First-principles data

HSE06 run on Cs3NdDy2Te6 (C2/m) (remark: 4f levels left out) finished: calculated least direct gap = 2.49 eV, calculated band gap with spin-orbit coupling = 1.58 eV, calculated least direct gap with spin-orbit coupling = 2.36 eV